At the r2SCAN+rVV10 level, rhombohedral In1 S1 (R3̄m, #166) shows an In c-axis RMS displacement at 298 K of 0.132 angstrom, a u_rms of In perpendicular to c at 298 K of 0.110 angstrom, a S c-axis RMS displacement at 298 K of 0.127 angstrom and a u_rms of S perpendicular to c at 298 K of 0.108 angstrom.
According to r2SCAN meta-GGA, tetragonal F1 Li1 N8 Si4 Sr4 (P4nc, #104) has a Li c-axis RMS displacement at 298 K of 0.140 angstrom, a u_rms of Li perpendicular to c at 298 K of 0.082 angstrom, a Sr c-axis RMS displacement at 298 K of 0.080 angstrom, a u_rms of Sr perpendicular to c at 298 K of 0.076 angstrom, a Si c-axis RMS displacement at 298 K of 0.053 angstrom and a u_rms of Si perpendicular to c at 298 K of 0.054 angstrom.
At the r2SCAN+rVV10 level, orthorhombic As1 Ca1 Sb1 Sr1 Zn1 (Cmc2₁, #36) shows an rms vibrational amplitude of Zn in the a direction at 298 K of 0.093 angstrom, an rms displacement of Zn along the b axis at 298 K of 0.119 angstrom, a Zn c-axis RMS displacement at 298 K of 0.124 angstrom, an rms vibrational amplitude of Sb in the a direction at 298 K of 0.089 angstrom, an rms displacement of Sb along the b axis at 298 K of 0.087 angstrom and a Sb c-axis RMS displacement at 298 K of 0.104 angstrom.
At the r2SCAN meta-GGA level, tetragonal B2 Ta1 (I4₁/amd, #141) shows a Ta c-axis RMS displacement at 298 K of 0.045 angstrom, a u_rms of Ta perpendicular to c at 298 K of 0.049 angstrom, a B c-axis RMS displacement at 298 K of 0.056 angstrom and a u_rms of B perpendicular to c at 298 K of 0.061 angstrom.